Simulation summary

AsB3O6 in No. 5 was studied in DFT-LDA, where its cell volume equals 206.1 Å³ and its number of formula units Z equals 2.